Fe6PdPt5 [Immm] was studied in DFT-r2SCAN, where its mean Bader charge on iron atoms equals 0.75 e, its mean Bader charge on palladium atoms equals -0.43 e and its mean Bader charge on platinum atoms equals -0.81 e.
Ba2AgZnN [P21/m] was studied in r2SCAN+rVV10, where its mean Bader charge on barium atoms equals 1.25 e, its mean Bader charge on silver atoms equals -0.93 e, its mean Bader charge on zinc atoms equals 0.11 e and its mean Bader charge on nitrogen atoms equals -1.69 e.
MgHf2FeIr2Al2 [P-4m2] was studied in DFT-r2SCAN, where its mean Bader charge on magnesium atoms equals 1.54 e, its mean Bader charge on hafnium atoms equals 1.47 e, its mean Bader charge on iron atoms equals -0.41 e, its mean Bader charge on iridium atoms equals -3.44 e and its mean Bader charge on aluminum atoms equals 1.40 e.
triclinic CaY₂Si₃O₁₀ [P1̄] was studied in DFT-r2SCAN, where its mean Bader charge on calcium atoms equals 1.66 e, its mean Bader charge on yttrium atoms equals 2.31 e, its mean Bader charge on silicon atoms equals 3.32 e and its mean Bader charge on oxygen atoms equals -1.62 e.